- VZn$_3$ [No. 221]: PET-OMAD-S (machine-learned potential) lowest optical phonon frequency at Γ (imaginary shown as negative) 155.9 cm^-1, isotropically averaged linear thermal expansion coefficient (TEC) at 300 K 10.94 ppm/°C, mean Gruneisen parameter ⟨γ⟩ (300 K) 1.485, isobaric heat capacity at 300 K 94.80 J/(mol K), third-law entropy at 298.15 K 123.64 J/(mol K)
- Ga$_2$SiTe$_5$ [No. 36]: PET-MAD, harmonic, on a structure that the potential relaxed and DFT didn't MLIP ratio of the top to the bottom of the first phonon gap (1 if gapless) 1.1, MLIP zero-point energy E$_{ZPE}$ 26.1 meV per atom, vibrational contribution to the entropy at T = 298 K (ML potential) 331.2 J/(mol K)
- La$_4$SnSbO [No. 63]: r²SCAN+rVV10 energy above the ground-state hull 41 meV per atom, cohesive energy 5.36 eV/atom, electronic density of states at the Fermi level N(E$_F$) 0.57 per eV per atom, band-structure Sommerfeld coefficient γ$_{band}$ 9.31 mJ/(mol K²), density 6.61 g/cm3, formation energy per atom including spin-orbit coupling -1.648 eV/atom
- CaAuZn$_2$Al [No. 44]: r²SCAN energy above the ground-state hull 48 meV per atom, cohesive energy 2.87 eV/atom, electronic density of states at the Fermi level N(E$_F$) 0.45 per eV per atom, band-structure Sommerfeld coefficient γ$_{band}$ 5.35 mJ/(mol K²), density 6.76 g/cm3, formation energy per atom including spin-orbit coupling -0.470 eV/atom